crystal	space group	theory	λ_dip (reflectance) [nm]	reflectivity at the dip wavelength [%]
Ga3Rh4YLa2	P-4m2	r2SCAN	670	48
La6GeP2Se3	C2/m	r²SCAN+rVV10	610	21
Bi2AgPtBa	P4/nmm	r²SCAN+rVV10	650	39
PrCu2Sn2	P4/nmm	r2SCAN	720	51